Computed values

Mg7CrSn4N12 in Pmn21 was studied in r2SCAN meta-GGA, where its unit cell volume equals 635.5 Å³ and its number of formula units Z equals 2.

NaAlF4 in Cmcm, orthorhombic was studied in r2SCAN+rVV10, where its cell volume (Z = 4) equals 279.8 Å³ and its volume per atom equals 11.66 Å³.

ZrO2 in P42/nmc was studied in PBE0, where its volume of the conventional unit cell equals 67.02 Å³ and its number of atoms in the cell equals 6.

double perovskite Sr2AlTaO6 was studied in r2SCAN+rVV10, where its volume of the conventional unit cell equals 468.4 Å³ and its number of formula units Z equals 4.

Hf2TaC3 in I4/mmm was studied in PET-OMAD-S (machine-learned potential), where its cell volume V equals 140.8 Å³ and its number of atoms in the cell equals 12.

Within r2SCAN+rVV10, CaNTe in P2_1/c, monoclinic is found to have a unit cell volume of 355.2 Å³, a number of formula units Z of 4 and a volume per atom of 29.60 Å³.

Within r2SCAN meta-GGA, SnNbS2 in P-6m2, hexagonal is found to have a cell volume V of 176.6 Å³ and a number of atoms in the cell of 8.

BaHfCr2O7 in Imma, orthorhombic was studied in r2SCAN meta-GGA, where its conventional cell volume equals 525.1 Å³ and its number of formula units Z equals 4.